LDA gives cubic RuSi (F-43m) a volume of the conventional unit cell (8 atoms) of 142.2 Å³.
PBEsol gives Sc6SnB2Sb (P4/mmm) a volume of the unit cell of 193.4 Å³ and a number of atoms in the cell of 10.